Within r2SCAN, CeH₇Mg₂ (space group P4₁2₁2, no. 92) (300 K) is found to have an ω at 50% κ_ph accumulation of 61 cm^-1 and an ω at 90% κ_ph accumulation of 176 cm^-1. ScTiSbO6 (space group P-31c) (at 600 K) was studied in r2SCAN, where its ω at 50% κ_ph accumulation equals 74 cm^-1 and its ω at 90% κ_ph accumulation equals 255 cm^-1.